DFT results

Compound  Symmetry  Method  Result
TaVC<sub>2</sub>  R-3m  DFT (PBEsol)  conventional cell volume (hexagonal axes) 119.4 Å³; number of formula units Z 3
KNaAs<sub>2</sub>Te<sub>2</sub>O<sub>12</sub>  P-3  r2SCAN+rVV10  conventional cell volume 238.1 Å³; number of formula units Z 1; volume per atom 13.23 Å³
YSc<sub>2</sub>C<sub>2</sub>  P-3m1  DFT-LDA  conventional cell volume (Z = 1) 85.43 Å³
Hf<sub>4</sub>AuSb  C2/m  DFT (r2SCAN)  conventional cell volume (12 atoms) 251.9 Å³
SiHF<sub>3</sub>  Cmc2<sub>1</sub>  vdW-DF-cx  conventional cell volume (Z = 4) 257.9 Å³
hexagonal BaZrSe<sub>3</sub>  P6<sub>3</sub>/mmc  r2SCAN+rVV10  conventional cell volume (Z = 2) 283.1 Å³
RuPd2Al3  P4/mmm  r2SCAN+rVV10  conventional cell volume (Z = 1) 82.34 Å³; volume per atom 13.72 Å³
Ti2Rh4Ni2B  I4/mmm  r2SCAN+rVV10  conventional cell volume 225.0 Å³; number of atoms in the cell 18; volume per atom 12.50 Å³
HfNb<sub>2</sub>O<sub>6</sub>  P-3m1  MACE-MPA-0 (machine-learned potential)  conventional cell volume 96.84 Å³; number of atoms in the cell 9
MgVCrCuZnSn  P4/mmm  DFT (r2SCAN)  conventional cell volume (12 atoms) 191.9 Å³
SnWO<sub>4</sub>  Pnna  DFT-LDA  conventional cell volume 315.1 Å³; number of atoms in the cell 24
Mg4S2SeTe  I-42m  DFT (PBEsol)  conventional cell volume (16 atoms) 413.1 Å³
YGaN2  P-4m2  DFT-LDA  conventional cell volume 56.62 Å³; number of formula units Z 1
LaZn  Pm-3m  SevenNet-l3i5 (machine-learned potential)  conventional cell volume 53.16 Å³; number of formula units Z 1
SrCa<sub>2</sub>O<sub>3</sub>  P-3m1  MACE-MPA-0+D3(BJ) (machine-learned potential)  conventional cell volume (Z = 1) 88.92 Å³
InGaSnO<sub>5</sub>  Pnma  hybrid DFT (HSE06)  conventional cell volume (Z = 4) 413.8 Å³; volume per atom 12.93 Å³
KCo(SO<sub>4</sub>)<sub>2</sub>  C2/m  r2SCAN+U  conventional cell volume 324.0 Å³; number of formula units Z 2
GeSn<sub>5</sub>N<sub>8</sub>  Pm  PET-OMat-S+D3(BJ) (machine-learned potential)  conventional cell volume 218.9 Å³; number of formula units Z 1
Hf5Pb2H4  I4/mmm  DFT (r2SCAN)  conventional cell volume (22 atoms) 364.1 Å³
Th<sub>3</sub>SbAs<sub>3</sub>  P2<sub>1</sub>3  r2SCAN+rVV10  conventional cell volume 735.0 Å³; number of formula units Z 4
MgAg<sub>2</sub>Sn  P4/mmm  PET-OMAD-S (machine-learned potential)  conventional cell volume (Z = 1) 75.57 Å³
Ge<sub>3</sub>Si  R-3m  PET-OMat-S (machine-learned potential)  conventional cell volume (hexagonal axes) 549.7 Å³; number of formula units Z 6
Nb<sub>4</sub>Co<sub>3</sub>Ni<sub>3</sub>Cu<sub>2</sub>  Pm  DFT (r2SCAN)  conventional cell volume 153.1 Å³; number of formula units Z 1
Ta4WSe10  R3m  r2SCAN+rVV10  conventional cell volume (hexagonal axes, 45 atoms) 983.6 Å³